Calculated properties

zinc-blende PdH
functional: the relaxation of a second structure type (r²SCAN+rVV10)
change in DFT band gap on transformation to the rock-salt structure: 0.00 eV
ΔV/V_0 (original phase → B1): -7.3 %